Computed values

LaYNb₄Ru₆ [I4/mmm, #139]
functional: r²SCAN
ρ_calc: 9.457 g/cm³
mean NN distance: 2.740 angstrom
lattice parameter a: 4.474 angstrom
unit cell dimension c: 21.16 angstrom
average nearest-neighbor distance around Y (CN = 14): 3.238 angstrom
average nearest-neighbor distance around La (CN = 14): 3.239 angstrom

NaMgSb [P4/nmm], at 300 K
functional: r2SCAN+rVV10
lattice heat conductivity: 2.8 W/mK
lattice contribution to thermal conductivity in the isotopically pure limit: 2.8 W/mK
lattice contribution to the thermal conductivity with 100 nm grains: 2.0 W/mK
thermal diffusivity of the lattice: 1.9 mm²/s
isochoric heat capacity Cv: 1.46 MJ/(m³ K)
mode-heat-capacity-weighted average anharmonic linewidth as a percentage of frequency: 3.2

SrGaH5 [Pnma], (100) surface, ending in 3 H over Ga, 2 H, Sr, Sr, 2 H, Ga, H, 2 H and 3 H
functional: r²SCAN
occupied surface-state level above the bulk VBM: 0.11 eV
average surface stress (f_xx + f_yy)/2 (positive in tension): 0.4 N/m

NaTbSi₂O₆ [P2₁/c, #14]
functional: r²SCAN
remark: 4f levels left out
rate of change of the band gap with pressure: 73.0 meV/GPa
calculated band gap volume deformation potential: -5.06 eV
calculated dE_g^dir/d ln V: -5.01 eV
bulk modulus: 69.3 GPa